Computed values

Compound	Symmetry	Theory	Remark	Result
YFe2Al10	Cmcm	r2SCAN	-	total spin moment 0.00 μB/formula unit
Ti4Al2CN	P-3m1	r2SCAN	-	magnetic moment 0.00 μB/formula unit
La4RhTe3	P2/c	r2SCAN+rVV10	the magnetic order is undecided	net moment per formula unit 0.94 μB
SnTeO4F2	Pbcn	r2SCAN+rVV10	-	magnetic moment 0.00 μB/formula unit
Cu6WSiSe8	F-43m	r2SCAN+rVV10	-	net magnetic moment 0.00 μB per formula unit
Ba2LaPuO6	P2_1/c	r2SCAN	-	net moment 0.00 μB/formula unit
FeGeS2	Pnma	r2SCAN+rVV10	-	total magnetic moment per formula unit 0.00 μB
HfVNiB6	Pmma	r2SCAN	-	magnetic moment 0.00 μB per formula unit
BaMnSb2	I4/mmm	r2SCAN	-	magnetic moment 0.00 μB per formula unit
PtHfIrO6	Pmn21	r2SCAN	the magnetic order is undecided	magnetic moment per formula unit 0.16 μB
LiZrGe	P4/nmm	r2SCAN+D4	-	net moment per formula unit 0.00 μB
Y12ScC7	R-3	r2SCAN	-	magnetic moment per formula unit 1.41 μB
CrCoIrAl	F-43m	r2SCAN	-	total magnetic moment 3.0 μB per formula unit
Y4AsS3	Pm-3m	r2SCAN	-	magnetic moment 0.00 μB/formula unit
Zr4Ru7As6	Im-3m	revTPSS	-	net moment 0.00 μB/formula unit
TiVNi2Si4	P4/mmm	LDA (VWN)	another spin order may be lower	net moment per formula unit 0.53 μB
Ag2GaAlTe4	I-4	r2SCAN	-	net magnetic moment 0.00 μB per formula unit
Zr6MnRu3Al2O2	R-3m	r2SCAN	-	net moment 0.00 μB/formula unit
MnMgC2O6	R-3	HSE06	other calculations of this phase find no net moment	magnetic moment per formula unit 5.0 μB
FeIr6Cu	P4/mmm	PBEsol	another spin order may be lower	net moment 2.84 μB per formula unit
Pm4S3	R-3m	r2SCAN+rVV10	4f moments left out; the magnetic order is undecided	magnetic moment per formula unit 1.10 μB
Bi4O3(BO3)2	P2_1/c	r2SCAN	-	net moment 0.00 μB/formula unit
Ti4CoPd	P4/mmm	WC	-	magnetic moment 0.44 μB/formula unit
Bi2ZnO2Cl4	P-4m2	r2SCAN+rVV10	-	total spin moment 0.00 μB/formula unit
Nb2WCrN4	Fmm2	LAK	another spin order may be lower	total magnetic moment 1.79 μB/formula unit
C2CuN2Se2	C2/m	r2SCAN+D3(BJ)	another spin order may be lower	net moment per formula unit 0.75 μB
MoCo3	Pmmn	WC	another spin order may be lower	magnetic moment 1.37 μB per formula unit
Co3Si	Pmmm	r2SCAN	-	total magnetic moment per formula unit 4.31 μB
Li3CeBi2	P-3m1	PBEsol+SOC	other calculations of this phase find no net moment	total spin moment per formula unit 0.92 μB
Cs4IrS4	C2/m	r2SCAN	not the ground state	total spin moment per formula unit 3.00 μB
GaSe	C2/m	r2SCAN+rVV10	-	total spin moment 0.00 μB per formula unit
LuWO4Cl	C2/m	PBE	-	total spin moment 0.00 μB/formula unit